r²SCAN+rVV10 predicts that monoclinic C13H12N4O (P2_1) has an E_above_hull of 241 meV atom⁻¹, an atomization energy per atom of 5.05 eV per atom and a calculated density of 1.43 g/cm³. evGW@r²SCAN gives trigonal Be2Cd2S3Se (P3m1) a calculated band gap of 2.55 eV. DFT-r2SCAN gives ScMo2B2 (P4/mbm) a Fermi-level DOS projected onto Sc 3d orbitals (per eV per Sc atom) of 0.27, a Fermi-level DOS projected onto Mo 4d orbitals (per eV per Mo atom) of 0.53 and a Fermi-level DOS projected onto B 2p orbitals (per eV per B atom) of 0.091. DFT-r2SCAN predicts that tetragonal Sc5Mg2Rh2Au (P4/mbm) has a shear modulus of 29.4 GPa, a modulus of elasticity of 78.9 GPa, a ν of 0.34, a calculated density of 5.37 g/cm³, a bulk modulus B of 82.4 GPa and an elastic anisotropy (universal index) of 0.72. rVV10 predicts that tetragonal CrPd8 (I4/mmm) (ferromagnetic order) has a mean density of states in a window of roughly ±0.4 eV centred on EF of 1.345 states/eV per atom, a spin polarization near EF of 31.73 % and a highest spin magnetic moment among all atomic sites of 2.502 μB. DFT-r2SCAN predicts that Zn3AsP (P21/m) has a first-neighbor distance r(Zn–P) of 2.30 Å and a first-neighbor distance r(Zn–As) of 2.54 Å. DFT-r2SCAN gives cubic BaAu (Fm-3m) an absorption cross section per unit volume of a small sphere in water from 400 to 700 nm of 52 μm²/μm³ and an absorption cross section per unit volume of a small sphere in water from 700 to 1350 nm of 6.2 μm²/μm³. r²SCAN with HSE06 band edges predicts that Li_Sr in orthorhombic Sr2Si (4c site (0.15, 0.25, 0.58), most favorable growth conditions for this defect) has a defect formation enthalpy with the Fermi energy at midgap of 0.65 eV. r²SCAN+U predicts that monoclinic Fr2CrCl5·4H2O (C2/c) has a volume of 18.8 A^3/atom. RPA+ on HSE06's orbitals gives interstitial W (W_i) diffusion in bixbyite In2O3 (q=+6) (remark: r2SCAN's barrier changed by -1.14 eV from the smaller supercell to the larger, so it may not be converged in the cell's size; In r2SCAN a form with the displaced host atom further from the guest, or the host further rearranged, lies up to 1.2 eV below the lowest compact form; r2SCAN's value in the smaller cell, where this and the later corrections are taken, differs from the larger cell's by 1.14 eV; this method missed its lab check) a migration energy for three-dimensional diffusion of 1.97 eV. DFT-r2SCAN gives tetragonal Sc4Zr3NbN8 (I4/mmm) a calculated band gap of 0.00 eV. DFT-r2SCAN predicts that tetragonal Ba2Pt4Sn3As (P-4m2) has a Fermi-level DOS projected onto Ba 5d orbitals (per eV per Ba atom) of 0.51, a Fermi-level DOS projected onto Pt 5d orbitals (per eV per Pt atom) of 0.32, a Fermi-level DOS projected onto Sn 5s orbitals (per eV per Sn atom) of 0.056, a Fermi-level DOS projected onto Sn 5p orbitals (per eV per Sn atom) of 0.63, a Fermi-level DOS projected onto As 4s orbitals (per eV per As atom) of 0.032 and a Fermi-level DOS projected onto As 4p orbitals (per eV per As atom) of 0.27. DFT-r2SCAN gives ScGe2NbO8 (I-4m2) an average electron effective mass of 1.88 m0. DFT-PBEsol predicts that SmNi2P2 (Fmmm) (+3% biaxial strain in the (001) plane) has a volume of 14.6 A^3/atom. DFT-r2SCAN predicts that Rb2EuP4O12 (I-4) has a first-neighbor distance r(P–O) of 1.48 Å, a first-neighbor distance r(Eu–O) of 2.54 Å and a first-neighbor distance r(Rb–O) of 2.87 Å. DFT-r2SCAN gives orthorhombic Sr2BiO4 (Pbam) a zz component of the Sr electric-field-gradient tensor in its principal axis system of -6.03 ×10²¹ V/m², an EFG asymmetry (Sr) of 0.72, an absolute value of the nuclear quadrupole coupling constant of strontium of 44.5 MHz, a position of the highest-frequency peak in the strontium NQR spectrum of 7.09 MHz, a zz component of the Bi electric-field-gradient tensor in its principal axis system of -26.3 ×10²¹ V/m² and an EFG asymmetry (Bi) of 0.77.